Computed values

germanium ditelluride (I$\bar{4}$2d, #122), hole carriers; r²SCAN+SOC (remark: The undoped crystal's own electrons and holes change the coefficient by 10 μV/K or more up to 10¹⁹ per cm³ at 600 K and up to 10²⁰ at 900 K, and the second set's often at heavier doping and lower temperature too. Those values, of which some even have their sign reversed, hang on the gap, and on giving electrons and holes the same relaxation time. r2SCAN usually makes a gap too narrow. HSE06 gives these bands a gap of 0.61 eV); Seebeck coefficient at 300 K (doping 1e+18 per cm³): 369 μV/K; Seebeck coefficient at 300 K (doping 1e+19 per cm³): 196 μV/K; Seebeck coefficient at 300 K (doping 1e+20 per cm³): 89 μV/K; Seebeck coefficient at 300 K (doping 1e+21 per cm³): 45 μV/K
strontium selenite (P2$_{1}$/m, #11), CB electrons; HSE06+SOC; Seebeck coefficient at 300 K (doping 1e+18 per cm³): -615 μV/K; Seebeck coefficient at 300 K (doping 1e+19 per cm³): -417 μV/K; Seebeck coefficient at 300 K (doping 1e+20 per cm³): -230 μV/K; Seebeck coefficient at 300 K (doping 1e+21 per cm³): -87 μV/K
MoLaN$_{3}$ (R3c, #161), CB electrons; HSE06+SOC; Seebeck coefficient at 300 K (doping 1e+18 per cm³): -618 μV/K; Seebeck coefficient at 300 K (doping 1e+19 per cm³): -421 μV/K; Seebeck coefficient at 300 K (doping 1e+20 per cm³): -231 μV/K; Seebeck coefficient at 300 K (doping 1e+21 per cm³): -81 μV/K
nitrate of potash-IV, CB electrons; r²SCAN+SOC (remark: The electrons are so heavy that they may hop rather than move in bands, which the calculation assumes); Seebeck coefficient at 300 K (doping 1e+18 per cm³): -756 μV/K; Seebeck coefficient at 300 K (doping 1e+19 per cm³): -557 μV/K; Seebeck coefficient at 300 K (doping 1e+20 per cm³): -359 μV/K; Seebeck coefficient at 300 K (doping 1e+21 per cm³): -164 μV/K
zinc indium telluride (I$\bar{4}$, #82), hole carriers; r²SCAN+SOC; Seebeck coefficient at 300 K (doping 1e+18 per cm³): 443 μV/K; Seebeck coefficient at 300 K (doping 1e+19 per cm³): 261 μV/K; Seebeck coefficient at 300 K (doping 1e+20 per cm³): 113 μV/K; Seebeck coefficient at 300 K (doping 1e+21 per cm³): 34 μV/K
NbCl4 (C2/m), holes; HSE06+SOC (remark: The holes are so heavy that they may hop rather than move in bands, which the calculation assumes); Seebeck coefficient at 300 K (doping 1e+18 per cm³): 785 μV/K; Seebeck coefficient at 300 K (doping 1e+19 per cm³): 587 μV/K; Seebeck coefficient at 300 K (doping 1e+20 per cm³): 388 μV/K; Seebeck coefficient at 300 K (doping 1e+21 per cm³): 180 μV/K
C2H5KN3O4PS (P-1), holes; r²SCAN+SOC (remark: The holes are so heavy that they may hop rather than move in bands, which the calculation assumes); Seebeck coefficient at 300 K (doping 1e+18 per cm³): 759 μV/K; Seebeck coefficient at 300 K (doping 1e+19 per cm³): 561 μV/K; Seebeck coefficient at 300 K (doping 1e+20 per cm³): 362 μV/K; Seebeck coefficient at 300 K (doping 1e+21 per cm³): 160 μV/K
tin(II) fluoroborate (C2/m, #12), hole carriers; r²SCAN+SOC; Seebeck coefficient at 300 K (doping 1e+18 per cm³): 693 μV/K; Seebeck coefficient at 300 K (doping 1e+19 per cm³): 494 μV/K; Seebeck coefficient at 300 K (doping 1e+20 per cm³): 296 μV/K; Seebeck coefficient at 300 K (doping 1e+21 per cm³): 106 μV/K
BaAsF (Cmcm, #63), hole carriers; r²SCAN+SOC (remark: The undoped crystal's own electrons and holes change the coefficient by 10 μV/K or more up to 10²⁰ per cm³ at 300 K, up to 10²¹ at 600 K and up to 10²¹ at 900 K, and the second set's often at heavier doping and lower temperature too. Those values, of which some even have their sign reversed, hang on the overlap, and on giving electrons and holes the same relaxation time. r2SCAN can close a real gap. HSE06 gives these bands no gap); Seebeck coefficient at 300 K (doping 1e+18 per cm³): -2 μV/K; Seebeck coefficient at 300 K (doping 1e+19 per cm³): -2 μV/K; Seebeck coefficient at 300 K (doping 1e+20 per cm³): 2 μV/K; Seebeck coefficient at 300 K (doping 1e+21 per cm³): 2 μV/K
AlAgSrF$_{6}$ (P$\bar{3}$1c, #163), CB electrons; r²SCAN+SOC; Seebeck coefficient at 300 K (doping 1e+18 per cm³): -426 μV/K; Seebeck coefficient at 300 K (doping 1e+19 per cm³): -232 μV/K; Seebeck coefficient at 300 K (doping 1e+20 per cm³): -78 μV/K
dilithium oxalate (P2$_{1}$/c, #14), hole carriers; HSE06+SOC; Seebeck coefficient at 300 K (doping 1e+18 per cm³): 802 μV/K; Seebeck coefficient at 300 K (doping 1e+19 per cm³): 604 μV/K; Seebeck coefficient at 300 K (doping 1e+20 per cm³): 406 μV/K; Seebeck coefficient at 300 K (doping 1e+21 per cm³): 207 μV/K
Ba$_{3}$Te$_{2}$S (P$\bar{3}$m1, #164), CB electrons; r²SCAN+SOC; Seebeck coefficient at 300 K (doping 1e+18 per cm³): -496 μV/K; Seebeck coefficient at 300 K (doping 1e+19 per cm³): -300 μV/K; Seebeck coefficient at 300 K (doping 1e+20 per cm³): -124 μV/K; Seebeck coefficient at 300 K (doping 1e+21 per cm³): -30 μV/K
stannous telluride (Pnma, #62), hole carriers; HSE06+SOC; Seebeck coefficient at 300 K (doping 1e+18 per cm³): 386 μV/K; Seebeck coefficient at 300 K (doping 1e+19 per cm³): 198 μV/K; Seebeck coefficient at 300 K (doping 1e+20 per cm³): 67 μV/K; Seebeck coefficient at 300 K (doping 1e+21 per cm³): 22 μV/K
Ba3Sc2O6 (I4/mmm), electrons; HSE06+SOC; Seebeck coefficient at 300 K (doping 1e+18 per cm³): -539 μV/K; Seebeck coefficient at 300 K (doping 1e+19 per cm³): -341 μV/K; Seebeck coefficient at 300 K (doping 1e+20 per cm³): -144 μV/K; Seebeck coefficient at 300 K (doping 1e+21 per cm³): -20 μV/K
vacancy-ordered double perovskite cesium chlorostannate, hole carriers; r²SCAN+SOC; Seebeck coefficient at 300 K (doping 1e+18 per cm³): 734 μV/K; Seebeck coefficient at 300 K (doping 1e+19 per cm³): 535 μV/K; Seebeck coefficient at 300 K (doping 1e+20 per cm³): 338 μV/K; Seebeck coefficient at 300 K (doping 1e+21 per cm³): 149 μV/K
Bi$_{4}$GeS$_{7}$ (Cm, #8), CB electrons; HSE06+SOC; Seebeck coefficient at 300 K (doping 1e+18 per cm³): -331 μV/K; Seebeck coefficient at 300 K (doping 1e+19 per cm³): -153 μV/K; Seebeck coefficient at 300 K (doping 1e+20 per cm³): -47 μV/K
NbYSrBaO$_{6}$ (P$\bar{1}$, #2), hole carriers; HSE06+SOC; Seebeck coefficient at 300 K (doping 1e+18 per cm³): 779 μV/K; Seebeck coefficient at 300 K (doping 1e+19 per cm³): 580 μV/K; Seebeck coefficient at 300 K (doping 1e+20 per cm³): 383 μV/K; Seebeck coefficient at 300 K (doping 1e+21 per cm³): 194 μV/K
PtMgLa$_{2}$O$_{6}$ (R$\bar{3}$, #148), hole carriers; HSE06+SOC; Seebeck coefficient at 300 K (doping 1e+18 per cm³): 711 μV/K; Seebeck coefficient at 300 K (doping 1e+19 per cm³): 513 μV/K; Seebeck coefficient at 300 K (doping 1e+20 per cm³): 316 μV/K; Seebeck coefficient at 300 K (doping 1e+21 per cm³): 135 μV/K
HoLiGe (P$\bar{6}$2m, #189), CB electrons; HSE06; Seebeck coefficient at 300 K (doping 1e+18 per cm³): -32 μV/K; Seebeck coefficient at 300 K (doping 1e+19 per cm³): -33 μV/K; Seebeck coefficient at 300 K (doping 1e+20 per cm³): -37 μV/K; Seebeck coefficient at 300 K (doping 1e+21 per cm³): -11 μV/K
Ta$_{2}$La$_{2}$O$_{7}$F$_{2}$ (C2/m, #12), CB electrons; HSE06+SOC; Seebeck coefficient at 300 K (doping 1e+18 per cm³): -660 μV/K; Seebeck coefficient at 300 K (doping 1e+19 per cm³): -463 μV/K; Seebeck coefficient at 300 K (doping 1e+20 per cm³): -274 μV/K; Seebeck coefficient at 300 K (doping 1e+21 per cm³): -107 μV/K
AlIr$_{5}$Mg$_{2}$B$_{2}$ (P4/mbm, #127), hole carriers; r²SCAN+SOC (remark: The undoped crystal's own electrons and holes change the coefficient by 10 μV/K or more up to 10²¹ per cm³ at 300 K, up to 10²¹ at 600 K and up to 10²¹ at 900 K, and the second set's often at heavier doping and lower temperature too. Those values hang on the overlap, and on giving electrons and holes the same relaxation time. r2SCAN can close a real gap); Seebeck coefficient at 300 K (doping 1e+18 per cm³): 7 μV/K; Seebeck coefficient at 300 K (doping 1e+19 per cm³): 7 μV/K; Seebeck coefficient at 300 K (doping 1e+20 per cm³): 6 μV/K; Seebeck coefficient at 300 K (doping 1e+21 per cm³): 4 μV/K
NaLi$_{3}$N$_{4}$H$_{8}$ (I$\bar{4}$, #82), hole carriers; HSE06+SOC; Seebeck coefficient at 300 K (doping 1e+18 per cm³): 809 μV/K; Seebeck coefficient at 300 K (doping 1e+19 per cm³): 611 μV/K; Seebeck coefficient at 300 K (doping 1e+20 per cm³): 413 μV/K; Seebeck coefficient at 300 K (doping 1e+21 per cm³): 219 μV/K
BiZnBa$_{2}$As (P2$_{1}$/m, #11), CB electrons; r²SCAN+SOC (remark: The undoped crystal's own electrons and holes change the coefficient by 10 μV/K or more up to 10¹⁹ per cm³ at 600 K and up to 10²⁰ at 900 K, and the second set's often at heavier doping and lower temperature too. Those values, of which some even have their sign reversed, hang on the gap, and on giving electrons and holes the same relaxation time. r2SCAN usually makes a gap too narrow. HSE06 gives these bands a gap of 0.57 eV); Seebeck coefficient at 300 K (doping 1e+18 per cm³): -561 μV/K; Seebeck coefficient at 300 K (doping 1e+19 per cm³): -365 μV/K; Seebeck coefficient at 300 K (doping 1e+20 per cm³): -183 μV/K; Seebeck coefficient at 300 K (doping 1e+21 per cm³): -52 μV/K
OsMg$_{2}$H$_{6}$ (Fm$\bar{3}$m, #225), hole carriers; HSE06+SOC (remark: The holes are so heavy that they may hop rather than move in bands, which the calculation assumes); Seebeck coefficient at 300 K (doping 1e+18 per cm³): 796 μV/K; Seebeck coefficient at 300 K (doping 1e+19 per cm³): 598 μV/K; Seebeck coefficient at 300 K (doping 1e+20 per cm³): 401 μV/K; Seebeck coefficient at 300 K (doping 1e+21 per cm³): 209 μV/K